First-principles data

At the r2SCAN level, EuAu (space group Pnma) shows an avg. Bader charge (Eu) of 1.29 e and an avg. Bader charge (Au) of -1.29 e.
At the r2SCAN+U+rVV10 level, K₂MoOCl₅ (space group #62) shows an avg. Bader charge (K) of 0.88 e, an avg. Bader charge (Mo) of 2.28 e, an avg. Bader charge (O) of -0.74 e and an avg. Bader charge (Cl) of -0.66 e.
According to r2SCAN+rVV10, CsLaCdS₃ (space group #63) has an avg. Bader charge (Cs) of 0.83 e, an avg. Bader charge (La) of 1.92 e, an avg. Bader charge (Cd) of 0.78 e and an avg. Bader charge (S) of -1.17 e.
According to r2SCAN, BaY₃Ru (space group #51) has an avg. Bader charge (Ba) of 0.63 e, an avg. Bader charge (Y) of 0.69 e and an avg. Bader charge (Ru) of -2.68 e.
According to r2SCAN, La₂RhIr₃Sn₄ (space group #115) has an avg. Bader charge (La) of 1.65 e, an avg. Bader charge (Rh) of -0.71 e, an avg. Bader charge (Ir) of -1.44 e and an avg. Bader charge (Sn) of 0.44 e.
According to r2SCAN, Hf₃CuZn₂ (space group #123) has an avg. Bader charge (Hf) of 1.15 e, an avg. Bader charge (Cu) of -1.26 e and an avg. Bader charge (Zn) of -1.09 e.
At the r2SCAN level, mullite-type Bi₂Al₄O₉ shows an avg. Bader charge (Bi) of 1.94 e, an avg. Bader charge (Al) of 2.58 e and an avg. Bader charge (O) of -1.58 e.
According to r2SCAN+U, RbCoVF₆ (space group #15) has an avg. Bader charge (Rb) of 0.94 e, an avg. Bader charge (Co) of 1.56 e, an avg. Bader charge (V) of 2.12 e and an avg. Bader charge (F) of -0.77 e.